According to r²SCAN+rVV10, RbTlHg2Br8 (P-1, #2) has an E_f of -0.78 eV atom⁻¹.
At the DFT (r2SCAN) level, M-fergusonite TmNbO4 (for T = 300 K) shows a lattice thermal conductivity along the a axis within a single 100 nm grain of 4.1 W/m-K, a lattice thermal conductivity κL of an individual 100 nm crystallite along the b axis of 3.1 W/m-K and a κL along c in a single 100 nm grain of 4.2 W/m-K.